First-principles data

When HfNbMo (Imma) is calculated with r2SCAN+SOC, the cell volume V (Z = 4) is 225.6 Å³. When hexagonal TaWTe4 (P-6m2) is calculated with rev-vdW-DF2, the cell volume V is 158.8 Å³ and the number of atoms in the cell is 6.